Calculated properties

We ran PBE on layered LiCoO2 [R-3m] and found that its cell volume (hexagonal axes) is 98.60 Å³ and its number of atoms in the cell is 12.
We ran r²SCAN+rVV10 on YCuS2 [P3m1, No. 156] and found that its unit cell volume is 80.00 Å³, its number of atoms in the cell is 4 and its volume per atom is 20.00 Å³.
When NaBC [P63/mmc] is calculated with r2SCAN, the unit cell volume (Z = 2) is 56.72 Å³.
When HgMnSSe [Cm, No. 8] is calculated with HSE06, the unit-cell volume is 415.2 Å³ and the number of formula units Z is 4.
When Li6Cd3As4 [P-42m, No. 111] is calculated with r2SCAN, the cell volume V (13 atoms) is 241.2 Å³.
We ran r2SCAN on Ba7Ru3Nb4O21 [R3, No. 146] and found that its unit cell volume (hexagonal axes) is 1411 Å³ and its number of formula units Z is 3.
We ran PBEsol on HfSn2SiO8 [P-1] and found that its volume of the unit cell (12 atoms) is 124.0 Å³.
We ran r²SCAN+rVV10 on Cs2Ga3(As3O10)(AsO4)2 [C2/c] and found that its unit-cell volume (Z = 4) is 1687 Å³.
When Ba3Pb2O7 [I4/mmm] is calculated with r2SCAN, the volume of the conventional unit cell is 405.8 Å³ and the number of formula units Z is 2.
When NiTh2S4 [P2_1, No. 4] is calculated with r²SCANh, the conventional cell volume (Z = 2) is 300.7 Å³.
When Sc2SnSb [Cmcm, No. 63] is calculated with r2SCAN, the cell volume V (Z = 4) is 394.7 Å³.
When KNbWO6 [P3, No. 143] is calculated with r2SCAN, the unit cell volume is 423.4 Å³ and the number of formula units Z is 3.
We ran PET-OMAD-S (machine-learned potential) on Ti3BPb [Pm-3m, No. 221] and found that its conventional cell volume (5 atoms) is 80.26 Å³ and its volume per atom is 16.05 Å³.
When Mg9HgAl4Se16 [C2, No. 5] is calculated with r2SCAN, the cell volume is 1558 Å³ and the number of formula units Z is 2.
When TaIrCoAl [R3m, No. 160] is calculated with HSE06, the cell volume (hexagonal axes, Z = 3) is 172.3 Å³ and the volume per atom is 14.36 Å³.
We ran PBEsol on CsCdBi [P4/nmm] and found that its unit cell volume is 225.3 Å³ and its number of atoms in the cell is 6.
When Sr2TiSi2O8 [P4bm] is calculated with SevenNet-l3i5 (machine-learned potential), the unit cell volume (Z = 2) is 368.3 Å³ and the volume per atom is 14.17 Å³.
We ran r2SCAN on YMgLa2 [Fm-3m] and found that its cell volume V (Z = 4) is 533.2 Å³ and its volume per atom is 33.33 Å³.
When SnGe3Pb8 [P3m1, No. 156] is calculated with r2SCAN, the cell volume V (12 atoms) is 436.0 Å³.
When ZnZr3N [Pmmm, No. 47] is calculated with MACE-MPA-0 (machine-learned potential), the cell volume V is 88.46 Å³ and the number of atoms in the cell is 5.
We ran GFN1-xTB (tight binding) on wurtzite aluminum arsenide [P6_3mc, No. 186] and found that its unit cell volume (Z = 2) is 86.76 Å³.
We ran PET-OMat-S (machine-learned potential) on Mn8V3CrIr4 [Pm-3m, No. 221] and found that its unit cell volume (16 atoms) is 214.6 Å³ and its volume per atom is 13.41 Å³.
When CsCl-type calcium telluride is calculated with rVV10, the volume of the conventional unit cell (Z = 1) is 61.03 Å³.
When PbWSe4 [P2/m, No. 10] is calculated with rev-vdW-DF2, the volume of the conventional unit cell is 147.7 Å³ and the number of formula units Z is 1.
We ran r2SCAN on CsAcS2 [P6_3/mmc, No. 194] and found that its unit cell volume is 281.5 Å³, its number of atoms in the cell is 8 and its volume per atom is 35.19 Å³.
When Ru2GeSi [P2_1, No. 4] is calculated with r2SCAN, the unit cell volume is 109.4 Å³ and the number of atoms in the cell is 8.
When ThSi2-type barium digermanide is calculated with revPBE+D3, the volume of the conventional unit cell is 327.6 Å³, the number of formula units Z is 4 and the volume per atom is 27.30 Å³.
We ran r²SCAN+rVV10 on Al2SbP [I-42d] and found that its cell volume is 390.1 Å³, its number of formula units Z is 4 and its volume per atom is 24.38 Å³.
When YScPdPt [Amm2, No. 38] is calculated with r2SCAN, the unit cell volume (8 atoms) is 163.4 Å³.
When BaCaCu2P2 [P-3m1, No. 164] is calculated with PBEsol, the unit cell volume is 120.2 Å³ and the number of formula units Z is 1.
We ran r²SCAN+SOC on AgGa4AlS8 [P-42m, No. 111] and found that its conventional cell volume is 305.1 Å³ and its number of atoms in the cell is 14.
We ran r2SCAN on RbAuF4 (rubidium tetrafluoroaurate) [P4/mmm, No. 123] and found that its cell volume V (Z = 1) is 115.5 Å³.